Formula & Space group & Theory & Result \\
\hline
In4AsSb3 & Amm2 & PET-MAD-S 1.6 (machine-learned potential) & cell volume 532.2 Å³; number of formula units Z 2; volume per atom 33.26 Å³ \\
In4BiSb3 & I4mm & DFT-LDA & volume of the unit cell 444.8 Å³; number of formula units Z 2 \\
half-Heusler SnAuMg & - & MS0 & conventional cell volume 261.9 Å³; number of formula units Z 4; volume per atom 21.83 Å³ \\
barium thorium sulfide (BaThS2) & R-3m & r²SCAN & unit cell volume (hexagonal axes, 12 atoms) 325.8 Å³ \\
Mn6IrAu & P-6m2 & PW91 & unit cell volume 96.46 Å³; number of formula units Z 1 \\
CuPt-ordered GaAlAs2 & - & GGA-PBE & unit cell volume (hexagonal axes) 283.8 Å³; number of formula units Z 3 \\
perovskite ytterbium manganite & - & r2SCAN+U & unit-cell volume 219.0 Å³; number of atoms in the cell 20 \\
Ba6P2NS & P21/c & r2SCAN+rVV10 & volume of the conventional unit cell (20 atoms) 663.8 Å³ \\
zirconium titanium niobium nitride (Zr2TiNbN4) & P3m1 & r²SCAN & volume of the conventional unit cell (Z = 1) 88.51 Å³ \\
AuAgN4Te2 & P-1 & r2SCAN+rVV10 & cell volume V (8 atoms) 204.1 Å³ \\
Ba2Pd3P & Pmm2 & r²SCAN & unit cell volume 151.8 Å³; number of atoms in the cell 6 \\
lanthanum platinum silicide (La3Pt2Si6) & P-4m2 & r²SCAN & unit cell volume (Z = 1) 222.4 Å³; volume per atom 20.22 Å³ \\
HfMnCuRh intermetallic & F-43m & mBEEF & unit cell volume 244.3 Å³; number of atoms in the cell 16 \\
bismuth iron gallium oxide (Bi2FeGaO6) & P1 & r2SCAN+U & volume of the conventional unit cell (Z = 1) 133.6 Å³ \\
V4Rh & I4/m & r²SCAN & unit-cell volume (10 atoms) 131.7 Å³ \\
WSb2O6 & Fmm2 & r2SCAN+D4 & cell volume V 501.1 Å³; number of atoms in the cell 36 \\